First-principles data

Ca2MnAs2 in Cmc21, No. 36; r²SCAN; largest spin moment within a sphere 4.04 μB; best other order less best altermagnet -58 meV per magnetic atom
F-43m CdTe(100) on P42/mnm ZnSb2O6(100); r²SCAN+rVV10; work of separation 0.94 J/m²; shortest distance across 1.95 Å; interface dipole -0.71 eV